orthorhombic Au<sub>6</sub>Zn<sub>5</sub> [Immm, #71] by r2SCAN meta-GGA => cell volume per atom 16.3 Å^3/atom
tetragonal Ca<sub>5</sub>Pb<sub>4</sub>Al [P4/mmm, #123] by r2SCAN+SOC => cell volume per atom 28.8 Å^3/atom
orthorhombic WRuIrCo [Pmmm, #47] by SevenNet-0 (machine-learned potential) => cell volume per atom 13.7 Å^3/atom
AgMg2InS4 [Cm] by r2SCAN+rVV10 => cell volume per atom 23.3 Å^3/atom